Simulation summary

When Cd₄MgS₅ in I-4, no. 82 is calculated with r2SCAN+rVV10, the V_zz at the Mg nucleus is 0.03 ×10²¹ V/m², the Mg quadrupolar asymmetry parameter η_Q is 0.00, the Mg quadrupolar coupling magnitude is 0.147 MHz, the highest Mg NQR frequency is 0.044 MHz, the V_zz at the Cd nucleus is 0.70 ×10²¹ V/m² and the Cd quadrupolar asymmetry parameter η_Q is 0.83.

When Cd₄STe₃ in Pmn2₁, no. 31 is calculated with r2SCAN+rVV10, the c_v at 298 K is 0.223 J/g·K.

We ran DFT (r2SCAN) on Mo₄NbV₃ in P4/mmm, no. 123 and found that its real part of the dielectric constant at a wavelength of 633 nm is -1.1 and its imaginary permittivity ε″ at 633 nm is 28.

When CsCuLuTe₃ in P2₁/m, no. 11 is calculated with r2SCAN+rVV10, the average QTAIM atomic volume of Cs is 38.6 Å³, the average QTAIM atomic volume of Lu is 15.4 Å³, the average QTAIM atomic volume of Cu is 15.2 Å³ and the average QTAIM atomic volume of Te is 43.7 Å³.

We ran r2SCAN+rVV10 on amorphous Sn53Ga38Zn9 oxide (remark: a learned potential made the glass) and found that its Cahill-Pohl minimum thermal conductivity at 300 K is 1.0 W/mK, its Cahill–Pohl κ_min in the high-temperature limit is 1.2 W/mK, its compressional wave velocity is 5.48 km/s and its transverse sound velocity is 2.80 km/s.

When S₇SeSn₃Zr in P3m1, no. 156 is calculated with r2SCAN+D3(BJ), the atomic volume is 23.3 Å3/atom.

We ran r2SCAN+rVV10 on Br₈NbRbTl₂ in P2/m, no. 10 and found that its E above hull is 68 meV per atom, its cohesive energy (E_coh) is 3.13 eV/atom, its mass per unit volume is 4.89 g cm⁻³ and its E_form (SOC) is -1.086 eV/atom.

We ran DFT (r2SCAN) on Ca3LaIr2 in C2/m and found that its interband imaginary permittivity ε″ at 3 eV is 11 and its interband imaginary permittivity ε″ at 5 eV is 5.3.